Simulation summary

TaWMoAs2P (Cm) by LDA => unit-cell volume 373.1 Å³, number of atoms in the cell 24
Nd3Te4 (I-43d) by r2SCAN => cell volume 875.0 Å³, number of formula units Z 4
tetragonal YOF (P4/nmm) by PET-OMat-S (machine-learned potential) => unit cell volume 81.84 Å³, number of atoms in the cell 6, volume per atom 13.64 Å³
LiTcN2 (P6_3/mmc) by r2SCAN => unit cell volume (8 atoms) 72.08 Å³
Ca8Ni15AlO24(O2)8 (Pm) by r2SCAN+U => cell volume (64 atoms) 821.8 Å³
CSi2 (P-3m1) by LDA => cell volume V (Z = 2) 88.00 Å³, volume per atom 14.67 Å³
ordered Mg0.125Hg0.125Zn0.75Se0.125S0.125Te0.75 (Cm) by SevenNet-l3i5 (machine-learned potential) => volume of the conventional unit cell 925.6 Å³, number of atoms in the cell 32
D022 NbAl3 (I4/mmm) by PET-MAD-S 1.6 (machine-learned potential) => unit cell volume 126.1 Å³, number of formula units Z 2
CuAsF4 (R-3m) by r2SCAN => volume of the conventional unit cell (hexagonal axes) 215.6 Å³, number of atoms in the cell 18
Hf2GeAs3 (P-4m2) by r2SCAN => volume of the conventional unit cell (Z = 1) 111.7 Å³
bütschliite K2CaC2O6 by PBEsol => cell volume V (hexagonal axes) 450.5 Å³, number of formula units Z 3
AuAgCl6 (R-3) by LDA => cell volume V (hexagonal axes) 509.8 Å³, number of formula units Z 3
A15 Nb3Au by LDA => conventional cell volume (8 atoms) 135.7 Å³
ZnGa(CN2)N (P3m1) by r2SCAN+rVV10 => cell volume 69.36 Å³, number of formula units Z 1
MgAg2GeSSe3 (Cm) by PBEsol => volume of the conventional unit cell 389.6 Å³, number of formula units Z 2
SrCuSi4O10 (P4/ncc) by r2SCAN => unit cell volume 853.1 Å³, number of atoms in the cell 64